Calculated properties

## PbAgNiFe (P4mm, no. 99)
DFT-LDA results
remark: another spin order may be lower
net moment: 3.16 μB/formula unit

## Pt6Fe2B (Fm-3m, no. 225)
r²SCAN results
net moment: 0.00 μB/formula unit